Calculated properties

At the DFT-r2SCAN level, Ag2CdGeSeS3 (space group Pc, No. 7) shows a magnetic moment of 0.00 μB/formula unit.